DFT results

Q: What does r2SCAN give for Ga4Ag3PdSrBa (I2_12_12_1)?
A: The D_calc is 6.987 g cm⁻³, the mean nearest-neighbor separation is 2.780 Å, the unit cell dimension a is 6.421 Å, the b is 6.438 Å, the lattice constant c is 21.47 Å and the mean nearest-neighbour (NN) distance of barium for a coordination number of 18 is 3.578 Å.